First-principles data

* half-Heusler LiAlSi: r²SCAN ΔHf -0.10 eV per atom
* trigonal Rh3SeI7 [P3m1, #156]: r2SCAN+rVV10 cell volume per atom 29.6 Å³ per atom
* α-SnO, F_O-Ga_Sn complex: r²SCAN transition level (0/2+) above Ev -0.05 eV
* Al (100) (Fm-3m) contact to CaGeN2 (001) (I-42d): r2SCAN+rVV10 with HSE06 band edges (remark: this method failed a lab check: a barrier's change between two metals on one substrate) n-type SBH 1.89 eV, p-type SBH 2.12 eV
* rhombohedral Hf3ZrS8 [R-3m, #166], Nb_Hf defect: r2SCAN+rVV10 with HSE06 band edges photoluminescence linewidth at 300 K for recombination of a valence-band hole with the defect in charge state 0 0.32 eV
* tetragonal La2Ag [I4/mcm, #140]: r²SCAN per-atom electron population of the occupied La(5d) states 2.3, lanthanum 5d band centre (filled states only, Fermi level at zero) -0.94 eV, per-atom electron population of the occupied La(4f) states 0.1, lanthanum 4f band centre (filled states only, Fermi level at zero) -0.83 eV, per-atom electron population of the occupied Ag(4d) states 9.7, silver 4d band centre (filled states only, Fermi level at zero) -5.19 eV
* monoclinic Li4NiMoO6 [C2, #5]: r2SCAN+U ΔHf -2.05 eV per atom
* tetragonal VRh2Ga [P4/mmm, #123]: AM05 density of electronic states g(E) within roughly 0.2 eV on either side of the Fermi level 0.648 states/eV per atom, Fermi-surface average of vF 4.580 10⁵ m/s
* orthorhombic Ba2Si [Pnma, #62], (101)-oriented surface, BaSi termination above Ba, from the bulk band edges: HSE surface EA 2.04 eV
* SrSiH6 [R-3m]: r²SCAN effective mass of conduction electrons within the a–b plane 0.29 m_0, electron effective mass along the c axis 0.61 m_0
* orthorhombic Pd8Au2Se [Imm2, #44]: r²SCAN σ_abs/V for a small spherical nanoparticle in water at λ = 400–700 nm 18 μm²/μm³, σ_abs/V for a small spherical nanoparticle in water at λ = 700–1350 nm 4.2 μm²/μm³
* rhombohedral Na2LiAg3C6 [R32, #155]: LAK calculated electronic band gap 2.25 eV
* Hf5Ga2C3 [R-3m]: r²SCAN density 11.45 g/cm3, decomposition energy (negative if stable) 9 meV per atom, cohesion energy 6.94 eV per atom, density of states at the Fermi level 0.23 per eV per atom
* orthorhombic CsPbBr3, under uniaxial strain of -2.4% in the [010] direction: GGA-PBEsol median photon energy of the optical transitions 5.739 eV, E(ε) − E(0) 1.322 meV per atom, σ (uniaxial, tension positive) -0.458 GPa
* cubic Sr2ZnIn [Fm-3m, #225]: r²SCAN interband ε2 at 0.5 eV 31, interband ε2 at 0.75 eV 24, interband ε2 at 1 eV 16, interband ε2 at 1.25 eV 17, interband ε2 at 1.5 eV 13, interband ε2 at 2 eV 14
* monoclinic Ba2MoAgO6 [C2/m, #12]: optB88-vdW ΔHf -2.50 eV per atom
* monoclinic BaZrGeO5 [C2/c, #15]: HSE calculated widest DOS gap near the Fermi level EF 5.361 eV, calculated occupied-unoccupied gap 5.361 eV
* monoclinic La2Te4O11 [C2/c, #15]: r²SCAN F_vib including zero-point energy at 50 K 58 meV per atom, F_vib including zero-point energy at 100 K 55 meV per atom, F_vib including zero-point energy at 200 K 42 meV per atom, F_vib including zero-point energy at 298 K 20 meV per atom, F_vib including zero-point energy at 600 K -84 meV per atom, F_vib including zero-point energy at 1000 K -277 meV per atom
* Sc2AsS [R-3m]: GGA-PBEsol calculated electronic band gap 0.00 eV
* tetragonal TmRu4B4 [I41/acd, #142]: r²SCAN average imaginary part of the interband relative permittivity (800–2500 nm) 29
* trigonal Ru2BiO6 [P-31m, #162]: OFR2 (remark: doubtful: the average over energy may be far from the value at the Fermi level itself, and can even change the other way) density of electronic states g(E) within roughly 0.2 eV on either side of the Fermi level 0.805 states/eV per atom
* CoMnSe4 [P2/m]: r2SCAN+rVV10 cell volume per atom 19.2 Å³ per atom
* tetragonal Ca2Au7Sn [P-4m2, #115]: r²SCAN interband ε2 at 3 eV 8.2, interband ε2 at 5 eV 5.5
* TmGeO [P63mc], (10-11) surface: r²SCAN (remark: may be polar) surface energy per unit area 1.13 J/m^2